First-principles data

[r²SCAN] Sc6CS5 (C2/m): energy above hull (E_hull) = 0.0 meV atom⁻¹, cohesive energy per atom = 5.84 eV per atom, DOS(E_F) = 0.41 per eV per atom, unenhanced Sommerfeld coefficient γ = 11.6 mJ/(mol K²), crystal density = 3.60 g cm⁻³
[PBEsol+DMFT] barium titanium oxide Ba3Ti2O6 (I4/mmm): linear specific heat coefficient γ = 16.13 mJ/(mol K²)
[PBEsol+DMFT] Nb3Ir (Pm-3n): linear specific heat coefficient γ = 8.204 mJ/(mol K²)
[r²SCAN] scandium rhodium iridium boride ScRhIr2B (P4/mmm): energy above hull (E_hull) = 51 meV atom⁻¹, cohesive energy per atom = 6.73 eV per atom, DOS(E_F) = 0.51 per eV per atom, unenhanced Sommerfeld coefficient γ = 5.95 mJ/(mol K²), crystal density = 13 g cm⁻³, heat of formation with spin-orbit effects included = -0.731 eV per atom
[r2SCAN+rVV10] AgBi2Se3Cl (P21/m): molar heat capacity at constant volume at 50 K = 91.7 J/(mol K), molar heat capacity at constant volume at 100 K = 142.1 J/(mol K), molar heat capacity at constant volume at 200 K = 165.2 J/(mol K), molar heat capacity at constant volume at 298 K = 170.1 J/(mol K), molar heat capacity at constant volume at 600 K = 173.6 J/(mol K), molar heat capacity at constant volume at 1000 K = 174.3 J/(mol K)
[r²SCAN] Zr4RhZn (P4/mmm): S_vib(50 K) = 24.6 J/(mol K), S_vib(100 K) = 80.4 J/(mol K), S_vib(200 K) = 166.2 J/(mol K), S_vib(298 K) = 222.6 J/(mol K), S_vib(600 K) = 324.6 J/(mol K), S_vib(1000 K) = 400.8 J/(mol K)
[r2SCAN+rVV10] La3Se4 (I-43d): molar heat capacity at constant volume at 50 K = 80.5 J/(mol K), molar heat capacity at constant volume at 100 K = 138.6 J/(mol K), molar heat capacity at constant volume at 200 K = 164.5 J/(mol K), molar heat capacity at constant volume at 298 K = 170.1 J/(mol K), molar heat capacity at constant volume at 600 K = 173.6 J/(mol K), molar heat capacity at constant volume at 1000 K = 174.3 J/(mol K)
[first-order quasi-harmonic phonons in HSE06+D3 (with r2SCAN's k-mesh correction)] ordered MgSe0.2S0.8 (R3m): average linear thermal expansion coefficient at room temperature (HSE06) = 13.8 10⁻⁶/K, linear expansion coefficient α averaged over 300–1000 K with the HSE06 hybrid functional = 14.9 10⁻⁶/K, thermodynamic Grüneisen parameter at room temperature calculated with the HSE06 hybrid functional = 1.61, HSE06 thermal pressure coefficient at room temperature = 3.42 MPa/K, Reuss bulk modulus B_R at room temperature (HSE06) = 80.4 GPa, C_p(300 K) from HSE06 = 45.4 J/(mol K)
[r2SCAN, harmonic] α-BaCu2Se2: vibrational contribution to the entropy at 298 K using the r²SCAN functional = 211.5 J/(mol K), largest vibrational wavenumber at the Brillouin-zone centre (r2SCAN, LO shift omitted) = 196 cm^-1, r2SCAN imaginary soft-mode frequency (most negative value, 0 if none) = 0 cm^-1, lowest zone-center optical phonon frequency from r2SCAN (imaginary modes shown as negative) = 47 cm^-1, first moment of the normalized r2SCAN phonon density of states = 114 cm^-1, zero-point vibrational energy (ZPVE) from the r2SCAN meta-GGA = 21.3 meV atom⁻¹
[PBEsol+DMFT] Pd3WS3Se2 (Cm): linear specific heat coefficient γ = 9.441 mJ/(mol K²)
[r²SCAN] intermetallic WCr2Ni9 (P4/mmm): energy above hull (E_hull) = 40 meV atom⁻¹, cohesive energy per atom = 4.72 eV per atom, DOS(E_F) = 0.82 per eV per atom, unenhanced Sommerfeld coefficient γ = 23.3 mJ/(mol K²), crystal density = 9.99 g cm⁻³, heat of formation with spin-orbit effects included = 0.015 eV per atom
[r²SCAN] EuCuP (P63/mmc): S_vib(50 K) = 11.4 J/(mol K), S_vib(100 K) = 36.6 J/(mol K), S_vib(200 K) = 76.8 J/(mol K), S_vib(298 K) = 104.1 J/(mol K), S_vib(600 K) = 154.5 J/(mol K), S_vib(1000 K) = 192.3 J/(mol K)
[a learned potential, quasi-harmonic to first order, at constant pressure, on a structure that the potential relaxed and DFT didn't] promethium palladium arsenide Pm3Pd20As6 (Fm-3m): molar heat capacity C_p at room temperature using a machine-learning force field = 713 J/(mol K)
[r²SCAN] Cu5Sn4 with 3/15 substitution of Cu atoms by Co: relative volume change upon formation from the pure elements = -8.16 %, formation energy = -0.0365 eV/atom, energy relative to competing phases = 0.0095 eV/atom
[PBEsol+DMFT] NiAuSn6 (R-3): linear specific heat coefficient γ = 8.776 mJ/(mol K²)
[PBEsol+DMFT] Ta2Cr3C2N3 (P3m1), (0001) in-plane biaxial strain of -2.25%: linear specific heat coefficient γ = 6.89 mJ/(mol K²)
[PBEsol] ScAsO4 (P2_1/c): lowest ω_opt(Γ) (< 0 if imaginary) = 104.2 cm^-1, average high-frequency dielectric constant = 4.996, orientation-averaged linear thermal expansion coefficient α_L(300 K) = 3.585 10⁻⁶/K, mean Gruneisen parameter ⟨γ⟩ (300 K) = 0.720, isobaric heat capacity C_p at room temperature = 108.42 J/(mol K), S(298.15 K) = 95.58 J/(mol K)
[r²SCAN] Na3Gd(BO3)2 (P21/c): S_vib(50 K) = 17 J/(mol K), S_vib(100 K) = 67 J/(mol K), S_vib(200 K) = 166 J/(mol K), S_vib(298 K) = 244 J/(mol K), S_vib(600 K) = 410 J/(mol K), S_vib(1000 K) = 551 J/(mol K)
[PBEsol+DMFT] intermetallic NbIr (P2_1/m): linear specific heat coefficient γ = 3.204 mJ/(mol K²)
[r²SCAN] intermetallic Rh2AgZn3 (P4/mmm): energy above hull (E_hull) = 20 meV atom⁻¹, cohesive energy per atom = 3.38 eV per atom, DOS(E_F) = 0.24 per eV per atom, unenhanced Sommerfeld coefficient γ = 3.30 mJ/(mol K²), crystal density = 10.08 g cm⁻³
[PBEsol+DMFT] scandium iron silicide ScFeSi (P-62m): linear specific heat coefficient γ = 8.181 mJ/(mol K²)
[PET-OMAD-S (machine-learned potential)] In3AlAs2Sb2 (Fmm2): lowest ω_opt(Γ) (< 0 if imaginary) = 45.59 cm^-1, orientation-averaged linear thermal expansion coefficient α_L(300 K) = 5.083 10⁻⁶/K, mean Gruneisen parameter ⟨γ⟩ (300 K) = 0.573, isobaric heat capacity C_p at room temperature = 189.84 J/(mol K), S(298.15 K) = 316.24 J/(mol K)
[r²SCAN] yttrium ruthenium germanide YRu2Ge2 (I4/mmm): energy above hull (E_hull) = 0.0 meV atom⁻¹, cohesive energy per atom = 5.60 eV per atom, DOS(E_F) = 0.44 per eV per atom, unenhanced Sommerfeld coefficient γ = 5.15 mJ/(mol K²), crystal density = 8.21 g cm⁻³
[r²SCAN] intermetallic Mg2NiGa3 (Cmcm): energy above hull (E_hull) = 32 meV atom⁻¹, cohesive energy per atom = 3.01 eV per atom, DOS(E_F) = 0.31 per eV per atom, unenhanced Sommerfeld coefficient γ = 4.44 mJ/(mol K²), crystal density = 5.53 g cm⁻³